- Heusler AlTiNi2: r2SCAN with the coupling to phonons γ (r2SCAN) 12.45 mJ/(mol K²); vs expt.: Sommerfeld coefficient = 13.368 mJ/(mol K²) (Heusler)
- LaMgSi2 in I41/amd: DFT-r2SCAN isochoric heat capacity CV at T = 50 K 19.6 J/(mol K), isochoric heat capacity CV at T = 100 K 52.0 J/(mol K), isochoric heat capacity CV at T = 200 K 81.2 J/(mol K), isochoric heat capacity CV at T = 298 K 90.4 J/(mol K), isochoric heat capacity CV at T = 600 K 97.2 J/(mol K), isochoric heat capacity CV at T = 1000 K 98.8 J/(mol K)
- AlIn2Pd3Zr3 in Amm2, no. 38: DFT-r2SCAN formation energy relative to the convex hull 1 meV atom⁻¹, cohesive energy 4.92 eV atom⁻¹, DOS at EF 0.33 per eV per atom, bare electronic specific heat coefficient γ 7.02 mJ/(mol K²), theoretical density 8.30 g cm⁻³
- Ba2RhVO6 in Fm-3m: DFT-PBEsol softest optical mode frequency at q = 0 (negative if unstable) 130.5 cm^-1, αV/3 (300 K) 9.744 ppm/K, macroscopic Grüneisen parameter at 300 K 1.954, Cp(300 K) 205.7 J/(mol K), entropy at 298.15 K 213.0 J/(mol K)
- Sn3Ga2Ba in P6/mmm, no. 191: DFT-r2SCAN formation energy relative to the convex hull 193 meV atom⁻¹, cohesive energy 3.11 eV atom⁻¹, DOS at EF 0.42 per eV per atom, bare electronic specific heat coefficient γ 6.00 mJ/(mol K²), theoretical density 6.19 g cm⁻³, formation enthalpy with spin-orbit coupling -0.191 eV atom⁻¹
- Pt4NiHg in P4/mmm: PBEsol+DMFT γel 32.754 mJ/(mol K²)
- RuNiVGe in I-4m2, no. 119: DFT-r2SCAN formation energy relative to the convex hull 61 meV atom⁻¹, cohesive energy 5.19 eV atom⁻¹, DOS at EF 0.29 per eV per atom, bare electronic specific heat coefficient γ 2.72 mJ/(mol K²), theoretical density 9.26 g cm⁻³
- TiZrC in R3m, no. 160, double counting: fixed, bands: pbesol, kelvin: 600: PBEsol+DMFT at 600 K with a fixed double counting magnetic-ion PDOS normalized to the total DOS at the poorer DMFT gap edge (0 when the gap is absent or determined by a wide band) 0.00 %, electronic heat capacity coefficient by DMFT 4.26 mJ/(mol K²)